DFT results

r2SCAN meta-GGA gives an interstitial Ne atom in Cu1 Ni3 [I4/mmm] a Ne–host binding energy for a single guest atom of -7.88 eV, a volume change on inserting one Ne atom of 20.2 Å3 and a change in total magnetization of the cell upon insertion of one Ne atom of 0.56 μB.